## CdInSbS (space group R3m), (0001) surface, ending in Sb over In
r2SCAN+rVV10 results
work function: 5.72 eV

## Sr2MgMoO6 (space group I4/m), (001) surface, ending in MgMoO4 over Sr2O2, from the bulk band edges
HSE06 hybrid DFT results
surface electron affinity: 3.51 eV

## V$_4$WRu$_5$ (space group P4/mmm, No. 123)
r2SCAN meta-GGA results
shear modulus: 91.9 GPa
Young's modulus: 248 GPa
Poisson ratio: 0.35
density: 10.8 g/cm³
hydrostatic bulk modulus: 272 GPa
universal anisotropy index: 0.31

## ZrSi2 (space group Fddd)
r2SCAN meta-GGA results
formation energy: -0.53 eV per atom
lab value: ZrSi2 (C49, Cmcm): formation enthalpy -159 kJ/mol (298 K)

## Mg$_3$BeSe$_4$ (space group P$\bar{4}$3m, No. 215)
PET-OMAD-S (machine-learned potential) results
mean lattice thermal conductivity at 300 K: 14.35 W/(m K)
mean lattice thermal conductivity at 300 K with a single isotope of each element: 15.57 W/(m K)

## PdPt$_3$Ni$_4$Ge$_2$Si$_2$ (space group I4mm, No. 107)
GGA-PBEsol results
density of states within about 0.4 eV of the Fermi level: 0.202 states/eV per atom
shear modulus (Hill average): 65.55 GPa
Young's modulus (Hill average): 178.5 GPa
highest zone-centre vibration of the computed cell: 433.4 cm⁻¹
energy of mixing from Pt2Ni2GeSi and Pd2Ni2GeSi in the P4mm structure: -1.046 meV/atom
Poisson's ratio (Hill average): 0.362

## Sr3La2CoFe4O15 (space group R-3m)
r2SCAN+U results
mean Bader basin volume (Sr): 15.2 Å³
mean Bader basin volume (La): 17.4 Å³
mean Bader basin volume (Co): 7.0 Å³
mean Bader basin volume (Fe): 6.7 Å³
mean Bader basin volume (O): 11.6 Å³

## CaAgF$_4$ (space group I4/mcm, No. 140)
HSE06 hybrid DFT results
calculated least direct gap: 3.22 eV

## YCu$_3$S$_3$ (space group R$\bar{3}$, No. 148)
r2SCAN meta-GGA results
field gradient Vzz (Y): 0.134 ×10²¹ V/m²
field gradient's asymmetry (Y): 0.00
field gradient Vzz (Cu): 1.39 ×10²¹ V/m²
field gradient's asymmetry (Cu): 0.32
quadrupole coupling size (Cu): 7.38 MHz
highest NQR line (Cu): 3.75 MHz

## HfOS (space group P2$_1$3, No. 198)
r2SCAN meta-GGA results
mean Bader basin volume (Hf): 11.0 Å³
mean Bader basin volume (O): 11.9 Å³
mean Bader basin volume (S): 22.9 Å³

## KPaWO$_6$ (space group Imma, No. 74)
HSE06 hybrid DFT results
calculated least direct gap: 3.45 eV
calculated band gap with spin-orbit coupling: 3.26 eV
calculated least direct gap with spin-orbit coupling: 3.26 eV

## InGeO$_3$ (space group P$\bar{3}$1m, No. 162), p-type carriers
HSE06 + spin-orbit coupling results
highest power factor over relaxation time (with a coefficient of at least 100 microvolt per K, 300 K): 12 ×10¹⁰ W/(m K² s)

## TaGeSi (space group P3$_2$12, No. 153)
r2SCAN meta-GGA results
states at Fermi level with spin-orbit coupling: 0.38 per eV per atom

## Pb$_4$SSe$_2$Te (space group I$\bar{4}$2m, No. 121)
GGA-PBEsol results
remark: doubtful
hole mass (harmonic mean over directions): 0.502 m_e

## Mg$_2$Si$_5$N$_8$ (space group Pmn2$_1$, No. 31)
HSE06 hybrid DFT results
calculated band gap: 3.08 eV

## melt-quenched amorphous (Ta$_2$O$_5$)$_{0.69}$(Al$_2$O$_3$)$_{0.31}$
r2SCAN+rVV10 results
remark: a learned potential made the glass
density: 6.583 g/cm³
Young's modulus: 97.325 GPa
mean coordination of the cations: 5.240
mean bond length: 1.916 Å
formation energy: -3.069 eV/atom

## Zn3BeS4 (space group I-42m), Zn on Be's site, in the growth that favours it most
r2SCAN with HSE06 band edges results
formation energy with Fermi level in mid gap: 0.05 eV

## Y$_3$S$_4$ (space group Cmmm, No. 65)
r2SCAN meta-GGA results
remark: metallic, and in good metals electrons carry most of the heat
bulk over shear modulus: 1.52
longitudinal sound speed: 5.72 km/s
transverse sound speed: 3.39 km/s
mean sound speed: 3.75 km/s
Debye temperature: 387 K
minimum lattice thermal conductivity: 0.83 W/(m K)

## LaScW$_2$C$_3$ (space group Cm, No. 8)
r2SCAN meta-GGA results
unscreened plasma energy of free electrons: 2.65 eV
least unscreened plasma energy over polarisations: 1.96 eV
lowest plasmon: 15.17 eV
plasmonic quality −ε1/ε2 at 633 nm: 0.01
sunlight absorbed by an opaque piece: 48 %
daylight through a 10 nm film: 36 %

## CaMgAu$_2$Zn$_2$ (space group P$\bar{3}$m1, No. 164)
r2SCAN meta-GGA results
mean Bader basin volume (Ca): 14.2 Å³
mean Bader basin volume (Mg): 6.2 Å³
mean Bader basin volume (Au): 30.8 Å³
mean Bader basin volume (Zn): 17.6 Å³

## Li$_3$FeN$_2$ (space group Ibam, No. 72)
HSE06 hybrid DFT results
calculated least direct gap: 3.40 eV

## S (space group Cmcm, No. 63), 4.5 GPa
TASK results
mean electron effective mass: 0.53 electron masses

## TiMo$_3$ (space group Fm$\bar{3}$m, No. 225)
PET-OMAD-S (machine-learned potential) results
formation energy: -0.12 eV per atom

## SrZnCl4 (space group I41/a), (001) surface, 7.1 Å film
r2SCAN meta-GGA results
surface electron affinity: 2.64 eV

## LaYAu (space group P4/nmm, No. 129)
r2SCAN meta-GGA results
colour CIELAB (L*): 80
colour CIELAB (a*): -2
colour CIELAB (b*): 7
colour CIELAB (C*): 7

## CaAuIn$_3$ (space group I4mm, No. 107)
r2SCAN meta-GGA results
formation energy: -0.50 eV per atom

## hexagonal La2O3 (space group P-3m1), interstitial Li, in the growth that favours it most
r2SCAN with HSE06 band edges results
remark: further charges may be stable
formation energy with Fermi level at valence band top (charge +1): -2.73 eV

## NiAsO$_3$ (space group P1, No. 1)
r2SCAN+U and HSE06 results
remark: signs depend on the cell's orientation
piezoelectric strain coefficient (d11): -1.7 pC/N
piezoelectric strain coefficient (d12): 4.3 pC/N
piezoelectric strain coefficient (d13): 1.1 pC/N
piezoelectric strain coefficient (d14): 1.2 pC/N
piezoelectric strain coefficient (d15): -3.1 pC/N
piezoelectric strain coefficient (d16): -1.1 pC/N

## Ba$_2$VO(PO$_4$)$_2$ (space group C2/c, No. 15)
r2SCAN+U and HSE06 results
electronic permittivity: 2.81
ionic permittivity: 5.78
refractive index: 1.68
birefringence: 0.037
reflectance below the gap: 0.064
electronic polarisability: 19.2 Å³ per formula unit

## NaTiF$_4$ (space group Pbcn, No. 60)
r2SCAN+U and HSE06 results
static dielectric constant: 6.5

## Zn$_3$Te$_2$Se (space group Cc, No. 9), $\mathrm{Ne_{i}}$ defect
r2SCAN+rVV10 results
binding energy of one added Ne atom: -0.95 eV
volume that one added Ne atom takes up: 10.6 Å³
change of the cell's net moment with one Ne atom added: 0.00 μB

## Zn$_3$In$_2$Se$_6$ (space group R3, No. 146), $\mathrm{V_{In}}$ defect, 3a (0, 0, 0.5)
r2SCAN+rVV10 with HSE06 band edges results
remark: further charges may be stable
zero phonon line (electron capture at charge 0): 1.37 eV
relaxation energy (electron capture at charge 0): 0.30 eV
mean phonon energy (electron capture at charge 0): 20 meV
lower bound on the Huang Rhys factor (electron capture at charge 0): 15.3
classical barrier to nonradiative capture (electron capture at charge 0): 0.95 eV
emission peak if radiative (electron capture at charge 0): 1.07 eV